Calculations on Ti2Ga (P63/mmc) with PET-MAD-S 1.6 (machine-learned potential) yield a volume of the unit cell of 95.95 Å³, a number of formula units Z of 2 and a volume per atom of 15.99 Å³. Calculations on ScWAs3 (Pmn21) with r²SCAN+rVV10 yield a unit cell volume of 1453 Å³ and a number of formula units Z of 16. Calculations on NbRuNiCu (Pmmm) with HSEsol yield a unit cell volume (Z = 1) of 51.18 Å³. With GGA-PBEsol, we obtain for AlIn3O4 (Amm2) a conventional cell volume of 267.6 Å³, a number of formula units Z of 2 and a volume per atom of 16.73 Å³. With r²SCAN+rVV10, we obtain for KPbYCl6 (P-31c) a cell volume (Z = 2) of 570.8 Å³ and a volume per atom of 31.71 Å³. Calculations on LiGaO2 (I-42d) with r²SCAN yield a unit cell volume (16 atoms) of 172.1 Å³ and a volume per atom of 10.75 Å³. With MACE-MPA-0 (machine-learned potential), we obtain for Sr2ZrNbO6 (P4/mmm) a unit cell volume (Z = 1) of 141.9 Å³. Calculations on ordered NaLiS0.5Se0.5 (P4mm) with r²SCAN+rVV10 yield a unit cell volume of 110.1 Å³ and a number of atoms in the cell of 6. Calculations on Si4Ge2SnC (Cm) with r²SCAN yield a conventional cell volume (16 atoms) of 320.8 Å³ and a volume per atom of 20.05 Å³. With r²SCAN, we obtain for CsAuTe (Pmma) a volume of the conventional unit cell of 246.0 Å³, a number of atoms in the cell of 6 and a volume per atom of 41.00 Å³. With TPSS, we obtain for YLuO3 (Pm-3m) a conventional cell volume of 70.78 Å³ and a number of formula units Z of 1. Calculations on CsNi25Sn5Te10 (P4/m) with r²SCAN+rVV10 yield a cell volume (Z = 1) of 854.0 Å³. Calculations on TaNb5S6 (P-31m) with r²SCAN+SOC yield a cell volume of 186.5 Å³, a number of formula units Z of 1 and a volume per atom of 15.54 Å³. With GGA-PBE, we obtain for LaPt (Cmcm) a unit-cell volume of 204.6 Å³, a number of atoms in the cell of 8 and a volume per atom of 25.58 Å³. With GGA-PBEsol, we obtain for Cs2SnPbSe6 (P1) a unit cell volume of 350.2 Å³ and a number of formula units Z of 1. With HISS, we obtain for Ta5TiFe2 (P-4m2) a unit cell volume of 124.3 Å³, a number of formula units Z of 1 and a volume per atom of 15.54 Å³.